## LuNiO₃ (lutetium nickelate) (space group P2₁/c), (001) facet, outermost layer a half layer of O, subsurface LuO, from the bulk band edges
HSE06 results
surface ionization energy: 6.47 eV

## anatase titanium dioxide, migration of the N_O–Vac_O pair, +1 charge state
RPA+ on HSE06's orbitals results
remark: The lowest form's or the saddle's largest moves, in the smaller cell and then in HSE06, add up to over 0.8 Å, so HSE06's value is less sure; this method missed its lab check
migration barrier (along [0 1 0]): 1.71 eV

## NaTlGeO4 (space group Pnma)
r2SCAN results
energy above hull: 0.0 meV/atom
cohesive energy: 4.16 eV/atom
density: 6.35 g/cm³
formation energy with spin-orbit coupling: -1.516 eV/atom

## YCr(PO₄)₂ (space group P3̄m1)
r²SCAN+U results
energy above hull: 101 meV/atom
density: 3.86 g/cm³

## Zn2Te3O8 (space group C2/c), F on O's site, site 8f at 0.2 0.39 0.19
HSE06 results
transition level above valence band (+1/-1): 3.27 eV
transition level below conduction band (+1/-1): 1.48 eV

## Tl₂PbBe₂F₈ (space group R3̄m)
r²SCAN with spin–orbit coupling results
valence spin splitting: 0.00 meV
valence spin splitting coefficient α: 0.00 eV Å
conduction spin splitting: 0.00 meV
conduction spin splitting coefficient α: 0.00 eV Å

## Sc₃Fe₈Zn (space group R3m)
r2SCAN results
bulk modulus: 120 GPa

## monoclinic zirconia (space group P2₁/c), point defect Mg_Zr
HSE06 results
metastable transition level above valence band (0/-1): 1.71 eV
metastable transition level below conduction band (0/-1): 3.50 eV
metastable transition level above valence band (-1/-2): 1.00 eV
metastable transition level below conduction band (-1/-2): 4.20 eV

## TmOI(001) deposited on PbF₄(001)
r²SCAN+rVV10 with HSE06 band edges results
remark: 4f levels left out
valence offset (film less substrate): 3.59 eV
conduction offset (film less substrate): 3.85 eV

## SrSe₃ (space group Pc)
r²SCAN+rVV10 results
mean Bader charge (Sr): 1.53 e
mean Bader charge (Se): -0.51 e

## Li4Ca(BO3)2 (space group Pnnm), Be on B's site
r²SCAN with HSE06 band edges results
transition level above valence band (+1/0): 0.54 eV
transition level below conduction band (+1/0): 6.14 eV
transition level above valence band (0/-1): 1.50 eV
transition level below conduction band (0/-1): 5.18 eV

## TiV₆Ga (space group Amm2)
r2SCAN results
states at the Fermi level per eV per atom of its element (Ti 3d): 0.77
states at the Fermi level per eV per atom of its element (V 3d): 0.84
states at the Fermi level per eV per atom of its element (Ga 4s): 0.018
states at the Fermi level per eV per atom of its element (Ga 4p): 0.21

## WN₂ (tungsten dinitride) (space group P6₄22)
r2SCAN results
energy of formation: -0.30 eV per atom

## La2NiScS5 (space group Cmc21)
r2SCAN results
elastic constant (C44): 29.8 GPa
elastic constant (C55): 51.9 GPa
elastic constant (C66): 42.1 GPa

## LuScO₃ (lutetium scandate) (space group P6₃/mmc)
r2SCAN results
hole Frohlich coupling: 3.25
hole polaron binding: 225 meV
hole polaron mass: 3.0 m_e
mean longitudinal polar phonon: 66 meV

## Ag₂MgSiS₄ (space group I4̄2m)
r2SCAN results
remark: signs depend on the cell's orientation
Pockels coefficient (r41): 1.59 pm/V
Pockels coefficient (r63): 0.76 pm/V

## Cr₃As (space group Pm3̄n)
HSE06 results
density of states within about 0.2 eV of the Fermi level: 0.453 states/eV per atom

## CdZn₅S₄Te₂ (space group P3m1)
SevenNet-0 (machine-learned potential) results
elastic constant C44: 16.25 GPa
Poisson's ratio (Hill average): 0.350
longitudinal speed of sound in a polycrystal: 4.095 km/s
transverse speed of sound in a polycrystal: 1.967 km/s
elastic Debye temperature: 227.8 K

## TiNbMn (space group Imma)
r2SCAN results
resistivity times mean free path along worst axis: 20.7 ×10⁻¹⁶ Ω m²
spin polarisation of current: 30 %

## Cu2Al2Te3S (space group C2), Te on S's site, in the growth that favours it most
r²SCAN+rVV10 with HSE06 band edges results
formation energy with Fermi level at valence band top (charge 0): -0.05 eV
formation energy with Fermi level at valence band top (charge -1): 2.39 eV
formation energy with Fermi level at valence band top (charge -2): 4.47 eV

## Fe₂Ga₃ (space group P3̄m1)
PBEsol results
energy of formation: -0.16 eV per atom

## FrBePO₄ (space group Pnma)
r2SCAN results
energy above hull: 0.0 meV/atom
density: 5.32 g/cm³
formation energy with spin-orbit coupling: -2.663 eV/atom

## VW4Si10 (space group I4/mmm)
r2SCAN results
plasma energy: 2.7 eV
root mean square Fermi speed: 0.48 ×10⁶ m/s
states of both spins at Fermi level: 0.16 per eV per atom
electron phonon coupling lambda: 0.17
transport electron phonon coupling: 0.17
phonon energy below which half of the transport coupling lies: 35 meV

## Sr3SnI2 (space group C2/m), temperature: 900, bands: hse06
Boltzmann transport at a constant relaxation time (r²SCAN's bands fitted to HSE06's, with spin-orbit coupling) results
Seebeck coefficient without doping at 900 K: -303 μV/K

## HfCoNi₂ (space group P4/mmm)
r2SCAN results
permittivity at 633 nm (ε1): 23
permittivity at 633 nm (ε2): 38

## (011) Pb₂HgCrO₆ surface (space group P1̄), outermost layer Pb (out of PbO), subsurface O (out of PbO) and Hg
r²SCAN+rVV10 results
outer atoms move out from slab middle (Pb): -0.24 Å

## V₂MnB₂ (space group P4/mbm)
r2SCAN results
plasma frequency: 3.80 eV
rms Fermi velocity: 3.01 ×10⁵ m/s
resistivity times mean free path: 10.9 ×10⁻¹⁶ Ω m²
lowest plasma frequency: 3.69 eV
highest plasma frequency: 4.02 eV
resistivity times mean free path along best axis: 10.4 ×10⁻¹⁶ Ω m²

## Nb₃W₂Mo (space group P2/m), uniaxial [001] strain of +0.75%
PET-OMat-S (machine-learned potential) results
lowest optical phonon at the zone centre (negative if imaginary): 101.1 cm⁻¹

## rhombohedral BaTiO3 (space group R3m), Fe on Ba's site, in the growth that favours it most
r²SCAN with HSE06 band edges results
remark: further charges may be stable
formation energy with Fermi level in mid gap: 1.19 eV

## AcSi₃N₅ (space group P2₁2₁2₁)
r2SCAN results
energy above hull: 0.0 meV/atom
cohesive energy: 6.08 eV/atom
density: 5.74 g/cm³
formation energy with spin-orbit coupling: -1.473 eV/atom

## Ba₆Ag₅Ga (space group Immm)
r2SCAN results
interband ε2 (0.5 eV): 85
interband ε2 (0.75 eV): 27
interband ε2 (1 eV): 12
interband ε2 (1.25 eV): 10
interband ε2 (1.5 eV): 8.5
interband ε2 (2 eV): 5.9

## Al0.125Ga0.875As/AlAs on GaAs(001)
HSE06 with spin–orbit coupling results
hole barrier from the first layer into the second: 0.514 eV
computed first layer's gap: 1.44 eV
computed second layer's gap: 1.97 eV